Computed values

crystal; symmetry; system; expt.; method; remark; result
Ba3B10O17Br2; C2/c, No. 15; -; -; HSE06; -; calculated Eg 5.85 eV
monoclinic ZrO2; P21/c; Ga on Zr's site next to Y on Zr's site; -; HSE06; -; "Eb (positive if bound) for EF = Ev + Eg/2 0.03 eV; Eb (positive if bound) for n-type limit, EF = Ec 0.03 eV"
wurtzite GaAs; P63mc, No. 186; (10-10) face; GaAs (zinc-blende, F-43m): surface energy 0.86 J/m² ((110) face); r2SCAN+rVV10; -; specific surface energy 0.74 J/m2
CePt3; Pm-3m, No. 221; -; -; r²SCAN; -; "real part of the dielectric function at 633 nm 27; imaginary part of the dielectric function at 633 nm 18"
Zr3Pd4Bi4; I-42m, No. 121; -; -; r²SCAN; -; net magnetic moment μ 0.00 μB/atom
CdZnTe2(100) [zincblende (110)] with an ErMg(110) overlayer; -; -; -; r2SCAN+rVV10 with HSE06 band edges; "this method failed a lab check: a barrier's change between two metals on one substrate; 4f levels left out"; "n-SBH 0.34 eV; p-SBH 1.19 eV"
YBiS3; P21/m, No. 11; -; -; r2SCAN+rVV10 shifted to the HSE06 gap; -; "calculated energy difference ΔE (absorption onset minus band gap) 0.57 eV; energy at which direct absorption first reaches 10 per micrometre 3.38 eV; direct optical absorption coefficient α at λ = 589 nm 0.00 per μm; maximum theoretical PV efficiency for a 0.5-micrometer-thick absorber (direct absorption only) 7.0 %"
ordered In0.5Al0.5Sb; P-4m2, No. 115; Sb on the Al site; -; HSE06; -; "(+2/+1) CTL above the VBM 0.34 eV; (+2/+1) CTL below the CBM 0.92 eV; (+1/0) CTL above the VBM 0.71 eV; donor ionization energy (+1/0) 0.55 eV"